Calculated properties

compound & symmetry & system & theory & result \\
\hline
CrMn$_{3}$Co$_{4}$ & I4/mmm & - & r²SCAN + SOC & Co orbital magnetic moment (spin quantization axis along c) 0.050 Bohr magnetons \\
SrB$_{12}$H$_{12}$ & P31c & - & r2SCAN & mean Bader atomic volume of strontium 18.3 Å³; mean Bader atomic volume of boron 6.6 Å³; mean Bader atomic volume of hydrogen 10.7 Å³ \\
Ca$_{5}$P$_{8}$ & C2/m & temperature: 600 K & r2SCAN & lattice contribution to the thermal conductivity parallel to a 2.4 W m-1 K-1; κ$_{L}$ along b 2.4 W m-1 K-1; c-axis phonon thermal conductivity k$_{ph}$ 2.8 W m-1 K-1 \\
film of RbO (011) on hexagonal CdSe (10$\bar{1}$0) & - & - & r²SCAN+rVV10 & work per unit area to separate the interface into two free surfaces 0.294 J m-2; d$_{min}$ (film–substrate) 3.43 Å; interface dipole -2.44 eV \\
YbCuSb & P6$_{3}$/mmc & - & r2SCAN & 5d-projected electron count per Yb site in the occupied bands 1.9; 4f-projected electron count per Yb site in the occupied bands 13.8; Yb 4f-band center vs. E$_{F}$ (occupied states) -0.32 eV; 3d-projected electron count per Cu site in the occupied bands 9.8; Cu 3d-band center vs. E$_{F}$ (occupied states) -3.64 eV; 5s-projected electron count per Sb site in the occupied bands 1.4 \\
Na$_{2}$CN$_{2}$ & C2/m & temperature: 300 K & r2SCAN & κ-weighted median phonon speed 3.1 km s⁻¹ \\
RbCd(CO$_{3}$)F & P$\bar{6}$c2 & - & r2SCAN & 4p-projected electron count per Rb site in the occupied bands 6.0; centroid of the occupied Rb 4p PDOS (E$_{VBM}$ = 0) -8.47 eV; 4d-projected electron count per Cd site in the occupied bands 10; centroid of the occupied Cd 4d PDOS (E$_{VBM}$ = 0) -6.13 eV; 2p-projected electron count per C site in the occupied bands 1.4; centroid of the occupied C 2p PDOS (E$_{VBM}$ = 0) -5.55 eV \\
Ga$_{4}$Al$_{3}$As$_{7}$ & R3 & - & PET-MAD-S 1.6 (machine-learned potential) & incompressibility 67 GPa \\
Fe3Zn5 & Cmmm & - & r2SCAN & magnetic moment 0.91 Bohr magnetons per atom \\
Sb$_{2}$S$_{3}$ & P$\bar{1}$ & Mg at the Sb position, site multiplicity 2, Wyckoff letter i, coordinates 0.39, 0.37, 0.83 & DD-RSH-CAM & transition level ε(+/−) measured from the VBM 1.10 eV; transition level ε(+/−) measured down from the CBM 1.63 eV \\
sulvanite-type Cu$_{3}$TaTe$_{4}$ & - & - & r2SCAN & calculated density 6.91 g/cm^3; formation energy ΔE$_{cp}$ relative to the most competing phases -92 meV atom⁻¹; crystal binding energy relative to isolated atoms 3.91 eV atom⁻¹ \\
Co2HfSi2 & I4/mmm & +1.2% shear strain between [100] and [001] & AM05 & density of electronic states g(E) within roughly 0.2 eV on either side of the Fermi level 0.511 states/eV per atom; energy difference ΔE with respect to the unstrained lattice 0.725 meV atom⁻¹; shear stress 1.487 GPa \\
Sr5Pd2Zn5 & C2/m & - & r2SCAN & ρλ along the worst axis 28.4 ×10⁻¹⁶ Ω m² \\
LaHfNbO$_{6}$ & P$\bar{3}$1c & (0001) plane strained biaxially by +0.5% & PBEsol & lowest zone-centre optic mode frequency (negative when imaginary) 65.56 cm-1; direction-averaged optical dielectric constant 4.732; directionally averaged long-wavelength refractive index 2.175; refractive index difference n$_{e}$ − n$_{o}$ -0.209 \\
RuC4O4I2 & C2/c & - & r²SCAN+rVV10 & electron DOS effective mass 4.8 mₑ; effective density of states for electrons at room temperature 2.6e+20 cm⁻³; energy distance from the lowest conduction band to the next 0.08 eV; effective mass (holes) 5.9 mₑ; valence band DOS mass 12 mₑ; hole effective density of states (Nv) at room temperature 1.1e+21 cm⁻³ \\
C6H2NF5 & Cc & - & r²SCAN+rVV10 & phonon cut-off frequency ν$_{max}$ 3676 cm-1; highest longitudinal-optic mode frequency at the Brillouin zone centre 3676 cm-1; phonon band centre 814 cm-1; equivalent Debye temperature for the first phonon frequency moment 1561 K; maximum phonon gap width Δω$_{max}$ 1868 cm-1; ZPE 151.3 meV atom⁻¹ \\